Computed values

Calculations on monoclinic Tl3Nd2DyS6 in C2/m with r²SCAN+rVV10 yield a unit-cell volume (Z = 2) of 647.3 Å³ and a volume per atom of 26.97 Å³.

With DFT-r2SCAN, we obtain for orthorhombic MgHf3N in Cmcm a unit-cell volume (20 atoms) of 355.2 Å³.

With DFT-PBEsol, we obtain for tetragonal BaCaTe2 in P4/mmm a unit-cell volume of 148.9 Å³ and a number of formula units Z of 1.

With r²SCAN+rVV10, we obtain for triclinic C15H18N2O in P1 a unit-cell volume of 625.0 Å³ and a number of atoms in the cell of 72.

Calculations on orthorhombic Mg4Mn3Ga3 in Cmcm with DFT-r2SCAN yield a unit-cell volume of 1406 Å³ and a number of atoms in the cell of 80.

Calculations on hexagonal Hf5MnSb3 in P63/mcm with DFT-r2SCAN yield a unit-cell volume (Z = 2) of 365.2 Å³.

Calculations on orthorhombic GaAl2 in Pnma with DFT-r2SCAN yield a unit-cell volume (12 atoms) of 195.2 Å³ and a volume per atom of 16.27 Å³.

With PET-OMAD-S (machine-learned potential), we obtain for Zn3CdO4 in Pm-3m a unit-cell volume of 85.54 Å³ and a number of formula units Z of 1.

With DFT-r2SCAN, we obtain for orthorhombic Fe6GaAl5 in Cmmm a unit-cell volume of 306.7 Å³ and a number of atoms in the cell of 24.

With DFT-r2SCAN, we obtain for cubic quadruple perovskite NdMn7O12 a unit-cell volume (Z = 2) of 411.2 Å³.

Calculations on rhombohedral CsAcSeTe in R3m with MS-B86bl yield a unit-cell volume (hexagonal axes, 12 atoms) of 524.4 Å³.

Calculations on monoclinic Cd3PBrI2 in Pm with DFT-PBEsol yield a unit-cell volume of 239.7 Å³ and a number of formula units Z of 1.

Calculations on TlCu2AlTe4 in I-42m with r²SCAN+rVV10 yield a unit-cell volume (16 atoms) of 461.9 Å³ and a volume per atom of 28.87 Å³.

With DFT (LDA), we obtain for tetragonal B2CTe in I-42d a unit-cell volume of 176.3 Å³ and a number of atoms in the cell of 16.

Calculations on tetragonal Zn4SeSPo2 in I-4 with PET-MAD-S 1.6 (machine-learned potential) yield a unit-cell volume of 413.3 Å³ and a number of formula units Z of 2.

Calculations on orthorhombic La4CuAu2Ge in Pmm2 with DFT-r2SCAN yield a unit-cell volume of 217.2 Å³, a number of atoms in the cell of 8 and a volume per atom of 27.15 Å³.

Calculations on NaBaInAs2 in C2/m with DFT-HSE06 yield a unit-cell volume of 603.6 Å³, a number of atoms in the cell of 20 and a volume per atom of 30.18 Å³.

With DFT-r2SCAN, we obtain for Sr2Au6Cd11 in R-3m a unit-cell volume (hexagonal axes, Z = 3) of 1240 Å³.

With DFT-r2SCAN, we obtain for trigonal Al3B2 in P-3m1 a unit-cell volume of 879.0 Å³, a number of atoms in the cell of 75 and a volume per atom of 11.72 Å³.

With optB86b-vdW, we obtain for orthorhombic AcMgSb2 in Pbcm a unit-cell volume of 479.4 Å³, a number of atoms in the cell of 16 and a volume per atom of 29.96 Å³.

Calculations on monoclinic Al2TaNbO8 in P2 with WC yield a unit-cell volume of 121.0 Å³ and a number of formula units Z of 1.

Calculations on YAg5Cl8 in I-4 with DFT-r2SCAN yield a unit-cell volume of 618.0 Å³, a number of atoms in the cell of 28 and a volume per atom of 22.07 Å³.

Calculations on Ba2LaIrO6 in R-3 with DFT-r2SCAN yield a unit-cell volume (hexagonal axes, 30 atoms) of 472.2 Å³ and a volume per atom of 15.74 Å³.

With r²SCAN+rVV10, we obtain for monoclinic Th2CBr3 in C2/m a unit-cell volume (24 atoms) of 679.2 Å³.